{"formula": "MgMnO3", "sg": "R-3, #148", "xc": "optPBE-vdW", "remark": "not the ground state", "magnetic moment [μB per formula unit]": 3.0}
{"formula": "FeIr3", "sg": "Pm-3m, #221", "xc": "r²SCAN", "magnetic moment per formula unit [μB]": 0.00}
{"formula": "USSe", "sg": "Pnma, #62", "xc": "r²SCAN", "magnetic moment per formula unit [μB]": 2.00}
{"formula": "PtSnS4", "sg": "R-3m", "xc": "r2SCAN+rVV10", "total magnetic moment [μB per formula unit]": 0.00}
{"formula": "MnFeSb2O6", "sg": "Cm, #8", "xc": "PBEsol+U", "remark": "another spin order may be lower", "net moment [μB/formula unit]": 8.92}
{"formula": "CrNi3", "sg": "Pmmm, #47", "xc": "PBEsol", "total spin moment per formula unit [μB]": 0.25}
{"formula": "Al(TeO3)(OH)", "sg": "P2_1/m, #11", "xc": "r2SCAN+D4", "net magnetisation [μB per formula unit]": 0.00}
{"formula": "T′-Nd2CuO4", "xc": "r²SCAN", "remark": "4f moments left out", "total magnetic moment per formula unit [μB]": 0.00}
{"formula": "Rb2Ti2O5", "sg": "Cmce, #64", "xc": "r²SCAN", "total magnetic moment [μB per formula unit]": 0.00}
{"formula": "Rb6Si8O19", "sg": "C2, #5", "xc": "r²SCAN", "net magnetic moment [μB per formula unit]": 0.00}
{"formula": "ScLaBiFeO6", "sg": "R3, #146", "xc": "PBEsol", "remark": "not the ground state", "total magnetic moment [μB/formula unit]": 5.0}
{"formula": "Li2AgAuGa4O8", "sg": "P2/m, #10", "xc": "r²SCAN", "net magnetic moment [μB per formula unit]": 0.00}